Computed values

[sX-LDA] AlP [P42/mnm]: cell volume V = 166.8 Å³, number of formula units Z = 4
[PET-OMAD-S (machine-learned potential)] potassium telluride (K2Te) [P4/nmm]: cell volume V (Z = 2) = 243.4 Å³
[r²SCAN] iridium nickel tin germanide (Ir7NiSn3Ge) [Cm]: cell volume V = 370.6 Å³, number of atoms in the cell = 24, volume per atom = 15.44 Å³
[GFN1-xTB (tight binding)] ordered Sn0.25Si0.75 [P-4m2]: cell volume V (4 atoms) = 96.45 Å³
[r²SCAN] Hf4C2SbTe [P-6m2]: cell volume V (8 atoms) = 139.7 Å³
[GGA-PBE] Hg2MgCdSTe3 [Pm]: cell volume V = 266.4 Å³, number of formula units Z = 1
[GGA-PBEsol] phenacite-type germanium(IV) nitride: cell volume V = 176.9 Å³, number of atoms in the cell = 14
[r²SCAN] O3-potassium chromium disulfide: cell volume V (hexagonal axes) = 245.0 Å³, number of formula units Z = 3
[DFT-LDA] gallium aluminum arsenide (GaAl2As3) [Imm2]: cell volume V = 268.5 Å³, number of atoms in the cell = 12
[r²SCAN] Au17Zr36C18P [P-6m2]: cell volume V = 1220 Å³, number of formula units Z = 1
[r²SCAN] mercury magnesium telluride (HgMg3Te4) [Amm2]: cell volume V = 547.1 Å³, number of formula units Z = 2
[BEEF-vdW] zirconium oxide (ZrO2) [P42/nmc]: cell volume V = 70.24 Å³, number of atoms in the cell = 6